Simulation summary

1. K2InCoO4 (space group Cm): DFT-HSE06 theoretical density 3.440 g/cm3, mean nearest-neighbour distance 2.081 Å, a 8.500 Å, b 11.65 Å, unit-cell edge length c 6.518 Å, β (conventional cell) 109.0 deg
2. Cs2CaI4 (space group I4/mmm): DFT-r2SCAN theoretical density 3.73 g/cm3, ΔE vs. competing phases 16 meV atom⁻¹, cohesive energy of the solid 3.04 eV/atom
3. Sr2Pd4Bi3Sb (space group P-4m2): r2SCAN+rVV10 theoretical density 9.08 g/cm3
4. SrCaZnGeS5 (space group Pca2_1): DFT-r2SCAN theoretical density 3.44 g/cm3, cohesive energy of the solid 4.10 eV/atom
5. Ga7NbO12 (space group P-1): DFT-r2SCAN theoretical density 5.94 g/cm3, ΔE vs. competing phases 65 meV atom⁻¹, cohesive energy of the solid 5.12 eV/atom
6. Bi6RuO12 (space group R-3): DFT-r2SCAN theoretical density 9.02 g/cm3, ΔE vs. competing phases 25 meV atom⁻¹, cohesive energy of the solid 4.03 eV/atom, D(EF) 0.23 per eV per atom
7. FeIr3 (space group P63/mmc): DFT-PBEsol (remark: not the ground state) theoretical density 19.62 g/cm3, mean nearest-neighbour distance 2.622 Å, a 5.384 Å, unit-cell edge length c 4.264 Å, average of the 12 shortest interatomic distances from the Fe site 2.657 Å; vs measured: FeIr3 (chengdeite, Pm-3m): density 19.3 g/cm³ (X-ray density)
8. CoNi3 (space group P6_3/mmc): DFT-r2SCAN theoretical density 9.21 g/cm3
9. amorphous Ge32Se68: a learned potential mass per unit volume 3.887 g/cm3, atomic density 30.422 atoms/nm³, average coordination number 2.646
10. amorphous As35Te60Se5: r2SCAN+rVV10 (remark: a learned potential made the glass) density (d) 5.335 g/cm3, modulus of elasticity 18.751 GPa, average coordination number 2.443, mean nearest-neighbour bond distance 2.658 Å, energy of formation from the elements 0.107 eV/atom
11. CaAuGa (space group Pnma): DFT-r2SCAN theoretical density 8.01 g/cm3, ΔE vs. competing phases 7 meV atom⁻¹, cohesive energy of the solid 3.55 eV/atom, D(EF) 0.41 per eV per atom
12. In2GaPAs2 (space group I-4m2): DFT-r2SCAN theoretical density 5.191 g/cm3, mean nearest-neighbour distance 2.520 Å, a 4.159 Å, unit-cell edge length c 17.76 Å, average of the 4 shortest interatomic distances from the As site 2.553 Å